r²SCAN predicts that tetragonal Ca2MnO3Cl (P4/nmm) has a calculated smallest valence-to-conduction band separation at the same k-point of 1.07 eV.
HSE predicts that hexagonal thallium monochloride (P-6m2) has a calculated smallest valence-to-conduction band separation at the same k-point of 3.22 eV. When TlCl (Pm-3m) is measured, the smallest direct gap is 3.42 eV.
HSEsol gives KZnAs (P63/mmc) a calculated smallest valence-to-conduction band separation at the same k-point of 1.14 eV, a theoretical density of 3.85 g/cm3 and a ΔE vs. competing phases of -88 meV atom⁻¹.
HSE gives NiMn2O4 (P4122) a calculated smallest valence-to-conduction band separation at the same k-point of 2.41 eV and a theoretical density of 5.25 g/cm3.
HSE predicts that CdUO4 (R-3m) has a calculated smallest valence-to-conduction band separation at the same k-point of 3.80 eV.
HSE predicts that TlCuThTeSe2 (Cmcm) has a calculated smallest valence-to-conduction band separation at the same k-point of 2.13 eV, a theoretical density of 7.05 g/cm3 and a ΔE vs. competing phases of 3 meV atom⁻¹.
HSE gives monoclinic Tl2AgVS4 (C2/c) a calculated smallest valence-to-conduction band separation at the same k-point of 2.09 eV.
HSE predicts that Sc2Ti2O7 (C2/m) has a calculated smallest valence-to-conduction band separation at the same k-point of 3.81 eV.